Computed values

Calculations on Au1 Li1 O2 Te2 Y2 (P-4m2) with DFT-PBEsol yield a lowest zone-centre optic mode frequency (negative when imaginary) of 39.17 1/cm.
With MS0, we obtain for Pt2 Ru1 V1 (P4/mmm) a D(E) averaged from about 0.2 eV below to about 0.2 eV above EF of 0.579 states/eV per atom, an average Fermi velocity of 5.391 10⁵ m/s, a spin polarisation in the vicinity of the Fermi level of 28.75 % and a maximum local spin moment of 1.140 Bohr magnetons.
With r2SCAN+rVV10, we obtain for CdZnTe2 (100) [P-4m2] [zincblende (110)] with a Zn (0001) [P6_3/mmc] overlayer (remark: this method failed a lab check: work of separation) a work of interfacial separation of 0.499 J/m^2.
With PET-OMAD-S (machine-learned potential), we obtain for SiSn (Pmma) an isotropic shear modulus μ (Hill approximation) of 25.04 GPa, a Hill Young's modulus EH of 65.71 GPa, a ν (Hill average) of 0.312, a Vickers hardness HV from an empirical formula of 3.781 GPa, a polycrystalline longitudinal sound velocity of 4.477 km/s and a S-wave velocity of the polycrystalline material of 2.340 km/s.